R-3 Mo3Te4(10-11) on Pmc21 AlGaN2(010) [wurtzite (10-10)] / r2SCAN+rVV10 / shortest distance across 2.65 Å / interface dipole -0.14 eV
rhombohedral Bi8AuPd3 (#148) / the bands' velocities (r2SCAN, with PBEsol's spin-orbit correction) / plasma energy in r2SCAN 2.62 eV
rhombohedral PaCoTe2 (#160) / hybrid DFT (HSE06) / sizes of the largest moments within atomic spheres (Co) 1.30 μB / sizes of the largest moments within atomic spheres (Pa) 0.82 μB
IrPd3Pt12 (P4/mmm) / DFT (r2SCAN) / states at the Fermi level per eV per atom of its element (Ir 5d) 2.49 / states at the Fermi level per eV per atom of its element (Pd 4d) 1.67 / states at the Fermi level per eV per atom of its element (Pt 5d) 1.71
monoclinic In7Zr3 (#12) / DFT (r2SCAN) / formation energy -0.36 eV per atom
monoclinic Al2BaAs2 (#14), electron carriers / r2SCAN + SOC / Seebeck coefficient at 900 K (doping 1e+18 per cm³) -679 μV/K / Seebeck coefficient at 900 K (doping 1e+19 per cm³) -490 μV/K / Seebeck coefficient at 900 K (doping 1e+20 per cm³) -295 μV/K / Seebeck coefficient at 900 K (doping 1e+21 per cm³) -123 μV/K
rhombohedral PdTa2C (#166), neutral N in an interstitial position (N_{i}), supercell size: 28 atoms / MS1 / density of states within about 0.4 eV of the Fermi level 0.489 states/eV per atom
orthorhombic sodium tetraselenophosphate (#31) / MS0 / calculated band gap 2.69 eV